{"formula": "Na2Cr2SnO6", "sg": "C2/m", "xc": "PBE+U", "remark": "another spin order may be lower", "net magnetic moment per formula unit [μB]": 6.00}
{"formula": "La2Cr2GeO9", "sg": "C2/m", "xc": "r2SCAN", "remark": "another spin order may be lower", "net magnetic moment per formula unit [μB]": 4.00}
{"formula": "Fe2Pt", "sg": "I4/mmm", "xc": "r2SCAN", "net magnetic moment per formula unit [μB]": 6.43}
{"formula": "AgCuF6", "sg": "R-3", "xc": "r2SCAN", "net magnetic moment per formula unit [μB]": 0.00}
{"formula": "Rb4Cu2HgO4", "sg": "P2_1/c", "xc": "r2SCAN+U", "net magnetic moment per formula unit [μB]": 0.00}
{"formula": "Sr2AsBr", "sg": "R-3m", "xc": "r2SCAN", "net magnetic moment per formula unit [μB]": 0.00}
{"formula": "alpha-titanium nitride iodide", "xc": "optB86b-vdW", "net magnetic moment per formula unit [μB]": 0.00}
{"formula": "Ca3FeN3", "sg": "Cmcm", "xc": "r2SCAN", "remark": "other calculations of this phase find no net moment", "net magnetic moment per formula unit [μB]": 3.00}
{"formula": "Sn3Sb2Te6", "sg": "R-3m", "xc": "r2SCAN+rVV10", "net magnetic moment per formula unit [μB]": 0.00}
{"formula": "copper indium telluride", "sg": "I-42d", "xc": "r2SCAN", "net magnetic moment per formula unit [μB]": 0.00}
{"formula": "Ga5Al3GeO14", "sg": "Cm", "xc": "r2SCAN", "net magnetic moment per formula unit [μB]": 0.00}
{"formula": "Li4CuCl5", "sg": "I4/mmm", "xc": "r2SCAN+rVV10", "net magnetic moment per formula unit [μB]": 0.00}
{"formula": "tantalum dioxybromide", "sg": "P6/mmm", "xc": "r2SCAN", "net magnetic moment per formula unit [μB]": 0.00}
{"formula": "CoNiCu", "sg": "P3m1", "xc": "LDA", "remark": "other calculations of this phase find no net moment", "net magnetic moment per formula unit [μB]": 2.06}
{"formula": "BaAl2Te4", "sg": "P4/nbm", "xc": "PBE", "net magnetic moment per formula unit [μB]": 0.00}
{"formula": "Nb3CrMn2", "sg": "P4/mmm", "xc": "r2SCAN", "net magnetic moment per formula unit [μB]": 0.77}
{"formula": "UOs2P2", "sg": "I4/mmm", "xc": "r2SCAN", "net magnetic moment per formula unit [μB]": 0.00}
{"formula": "Cr3Mo8N12", "sg": "P-31m", "xc": "r2SCAN", "net magnetic moment per formula unit [μB]": 0.00}
{"formula": "HfTi2Ge", "sg": "Cmcm", "xc": "PBEsol", "net magnetic moment per formula unit [μB]": 0.00}
{"formula": "Sr5Co5In", "sg": "P-6m2", "xc": "PBE", "remark": "another spin order may be lower", "net magnetic moment per formula unit [μB]": 6.56}
{"formula": "V3BiO4F6", "sg": "I4/mmm", "xc": "PBE+U", "net magnetic moment per formula unit [μB]": 0.00}
{"formula": "Nb6VW", "sg": "Amm2", "xc": "r2SCAN", "net magnetic moment per formula unit [μB]": 0.00}
{"formula": "Mg2HgTe3", "sg": "Cmc2_1", "xc": "r2SCAN+rVV10", "net magnetic moment per formula unit [μB]": 0.00}
{"formula": "Ag2AuBr6", "sg": "P21/c", "xc": "r2SCAN", "net magnetic moment per formula unit [μB]": 0.00}